Computed values

r2SCAN+rVV10 gives CaIn2Bi2 [P63/mmc] a volume of the unit cell of 337.5 Å³ and a number of atoms in the cell of 10.
r2SCAN meta-GGA predicts that Ti2Ge [I4/mcm] has a volume of the unit cell (Z = 4) of 194.1 Å³ and a volume per atom of 16.18 Å³.
DFT (PBEsol) gives Ta2AlB6 [P6/mmm] a volume of the unit cell of 80.01 Å³ and a number of formula units Z of 1.
DFT-LDA predicts that NiRhAl2 [P4/mmm] has a volume of the unit cell of 48.56 Å³ and a number of formula units Z of 1.
r2SCAN meta-GGA predicts that Na4Cr3NpS8 [R-3m] has a volume of the unit cell (hexagonal axes, Z = 3) of 930.2 Å³.
r2SCAN+rVV10 predicts that Sr2FeO2Cl2 [I4/mmm] has a volume of the unit cell of 246.3 Å³, a number of formula units Z of 2 and a volume per atom of 17.59 Å³.
DFT-LDA gives ScB2N3 [Fmm2] a volume of the unit cell of 265.5 Å³ and a number of atoms in the cell of 24.
r2SCAN meta-GGA predicts that SrLaAu3 [Cmcm] has a volume of the unit cell (Z = 4) of 528.8 Å³ and a volume per atom of 26.44 Å³.
r2SCAN+U+rVV10 gives GaTiI4 [C2/m] a volume of the unit cell of 430.0 Å³ and a number of formula units Z of 2.
rev-vdW-DF2 predicts that Ge3SiC4 [P-6m2] has a volume of the unit cell of 121.6 Å³ and a number of formula units Z of 1.
DFT-LDA gives cubic SrF2 [Fm-3m] a volume of the unit cell of 181.2 Å³ and a number of formula units Z of 4.
PET-OMAD-S (machine-learned potential) gives Ta2PSbS2 [Cm] a volume of the unit cell (12 atoms) of 223.7 Å³.
r2SCAN+rVV10 predicts that Ba6Zn7F26 [C2/m] has a volume of the unit cell (Z = 2) of 1079 Å³.
DFT (PBE) gives SmCr2GeC [Cmcm] a volume of the unit cell (20 atoms) of 298.6 Å³.
vdW-DF3-opt2 gives MoSi2-type OsAl2 a volume of the unit cell of 83.46 Å³ and a number of formula units Z of 2.
r2SCAN+U gives Rb2MoF7 [Pmn21] a volume of the unit cell (Z = 2) of 363.4 Å³ and a volume per atom of 18.17 Å³.
MS-B86bl gives TiAl3-type Pd3In [I4/mmm] a volume of the unit cell of 127.2 Å³, a number of atoms in the cell of 8 and a volume per atom of 15.90 Å³.
SevenNet-0 (machine-learned potential) predicts that Rb2PdPtO4 [Amm2] has a volume of the unit cell (16 atoms) of 361.1 Å³ and a volume per atom of 22.57 Å³.
r2SCAN+rVV10 predicts that Cs2Hg3Se4 [C222] has a volume of the unit cell (Z = 2) of 572.8 Å³.
r2SCAN+rVV10 predicts that Na4SeS [P4/mmm] has a volume of the unit cell (6 atoms) of 144.9 Å³.
r2SCAN+U predicts that Y2V3O9 [P21] has a volume of the unit cell (Z = 4) of 637.8 Å³.
r2SCAN meta-GGA predicts that HfPt5Si [P4/mmm] has a volume of the unit cell of 110.6 Å³ and a number of formula units Z of 1.
DFT-LDA predicts that 1T-PdSe2 [P-3m1] has a volume of the unit cell of 56.06 Å³ and a number of formula units Z of 1.
DFT (PBE) gives TaMo7 [C2/m] a volume of the unit cell (16 atoms) of 258.0 Å³ and a volume per atom of 16.12 Å³.